1. Hf<sub>2</sub>ZrGe<sub>2</sub>(301) in P4/mbm: r2SCAN surface energy σ 2.03 J/m^2
2. CaLa<sub>8</sub>Ir<sub>4</sub>(130) in I4/m: r2SCAN (remark: perhaps lowered by a distortion) surface energy σ 0.64 J/m^2
3. Zn<sub>2</sub>BeO<sub>3</sub>(132) in Imm2: r²SCAN+rVV10 surface energy σ 1.38 J/m^2
4. RuAsSe in P21/c, (001) surface, 8.5 Å film: HSE06 (remark: doubtful: it includes the strain energy of another functional's geometry) surface energy σ 0.98 J/m^2
5. Ba<sub>2</sub>YbNbO<sub>6</sub>(311) in Fm-3m: r2SCAN (remark: may be polar) surface energy σ 1.28 J/m^2
6. BaSrMgP<sub>2</sub>(150) in Cmc2<sub>1</sub>: r²SCAN+rVV10 surface energy σ 0.82 J/m^2
7. Ta<sub>2</sub>NbRh(110) in Fm-3m: r2SCAN surface energy σ 2.59 J/m^2
8. BaZnGeSe<sub>4</sub>(311) in Ama2: r2SCAN surface energy σ 0.42 J/m^2